r²SCAN gives HfNiBe2 [Cmcm] a unit cell volume of 193.0 Å³, a number of atoms in the cell of 16 and a volume per atom of 12.06 Å³.

r²SCAN predicts that Nb₂Si₃C₅ [#119] has a unit cell volume (20 atoms) of 237.4 Å³.

PBE0 predicts that cristobalite-type BPO4 [I-4] has a unit cell volume of 128.4 Å³ and a number of atoms in the cell of 12.

GGA-PBEsol predicts that Ga₂Al₂NAs₃ [#156] has a unit cell volume of 154.6 Å³ and a number of atoms in the cell of 8.

r²SCAN+rVV10 predicts that KCu₂(SO₄)₂(OH)·H₂O [#8] has a unit cell volume of 372.6 Å³, a number of formula units Z of 2 and a volume per atom of 10.35 Å³.

DFT-LDA gives TaNbN₂ [#187] a unit cell volume of 41.86 Å³ and a number of formula units Z of 1.

rev-vdW-DF2 predicts that Sn₂Ge₂SSeTe₂ [#6] has a unit cell volume (8 atoms) of 218.1 Å³ and a volume per atom of 27.27 Å³.

DFT-LDA gives NbV [#221] a unit cell volume (2 atoms) of 29.80 Å³.

GGA-PBEsol gives K5AgSe3 [P-62m] a unit cell volume of 320.4 Å³ and a number of formula units Z of 1.

DFT-LDA gives SnGe₃ [#156] a unit cell volume of 98.09 Å³ and a number of atoms in the cell of 4.

HSE gives SrOs₂O₆ [#162] a unit cell volume (Z = 1) of 126.1 Å³.

r²SCAN predicts that Sc₂Si [#189] has a unit cell volume (Z = 3) of 183.1 Å³.

r²SCAN+D3(BJ) predicts that 1T-PtS₂ has a unit cell volume (Z = 1) of 55.58 Å³.

Stillinger-Weber (force field) predicts that HgZn2SSe2 [Imm2] has a unit cell volume (12 atoms) of 282.5 Å³ and a volume per atom of 23.54 Å³.

HSE predicts that RhCo₃Ag₂ [#38] has a unit cell volume of 175.9 Å³ and a number of atoms in the cell of 12.

GGA-PBEsol gives Cu₂NiSn [#123] a unit cell volume (Z = 1) of 53.05 Å³.

r²SCAN+U gives Ba₂VO₄ [#14] a unit cell volume of 485.2 Å³ and a number of atoms in the cell of 28.

r²SCAN predicts that Sc₃ZrN₄ [#65] has a unit cell volume of 185.0 Å³ and a number of atoms in the cell of 16.

r²SCAN gives Sr5As2S2 [P21/c] a unit cell volume of 533.2 Å³, a number of formula units Z of 2 and a volume per atom of 29.62 Å³.

MS-PBEl predicts that Au₂Ag₃ [#139] has a unit cell volume (10 atoms) of 170.3 Å³.

PBE+D3(BJ) gives CdTeMoO6 [P-421m] a unit cell volume (Z = 2) of 254.7 Å³.

HSE gives Sr3SnSeS3 [Pmn21] a unit cell volume (16 atoms) of 441.6 Å³ and a volume per atom of 27.60 Å³.

GGA-PBEsol gives SnGe6C [P3m1] a unit cell volume of 168.3 Å³, a number of atoms in the cell of 8 and a volume per atom of 21.03 Å³.

r²SCAN+U gives Co(VO)2(PO4)2·4H2O [P-1] a unit cell volume (27 atoms) of 261.1 Å³.

r²SCAN predicts that La₄Sn₂O [#139] has a unit cell volume of 420.7 Å³ and a number of formula units Z of 2.

PET-OMAD-S (machine-learned potential) gives In4NAs3 [Amm2] a unit cell volume (16 atoms) of 394.5 Å³.

PBE0+SOC gives YAgSeTe [#166] a unit cell volume (hexagonal axes, 24 atoms) of 654.3 Å³.

r²SCAN predicts that Hf₂ZrO₆ [#164] has a unit cell volume (9 atoms) of 96.76 Å³.

r²SCAN+rVV10 predicts that Na2SrSnSe4 [I-42m] has a unit cell volume of 453.6 Å³, a number of formula units Z of 2 and a volume per atom of 28.35 Å³.

AM05 gives BaTiO3 [Amm2] a unit cell volume (Z = 2) of 128.8 Å³ and a volume per atom of 12.88 Å³.

r²SCAN gives Zr₂BeAs [#11] a unit cell volume of 136.2 Å³ and a number of atoms in the cell of 8.

rev-vdW-DF2 gives PF4 [P1] a unit cell volume of 149.9 Å³ and a number of atoms in the cell of 10.